Calculated properties

OFR2 run on VZrB4 (P6/mmm) finished: formation energy = -0.85 eV per atom
hybrid DFT (HSE06) run on Ba(ClO3)2·H2O (C2/c) finished: calculated least direct gap = 7.13 eV, calculated band gap with spin-orbit coupling = 7.10 eV
DFT (r2SCAN) run on Ni4TiP2 (P4_2/mnm) finished: quadrupole coupling size (Ni) = 10.9 MHz, highest NQR line (Ni) = 5.71 MHz, field gradient Vzz (P) = -0.63 ×10²¹ V/m², field gradient's asymmetry (P) = 0.98
hybrid DFT (HSE06) run on ScLa3O6 (R-3), (11-20) face, top layer a half-occupied layer of La, then O, from the bulk band edges finished: surface electron affinity = -1.69 eV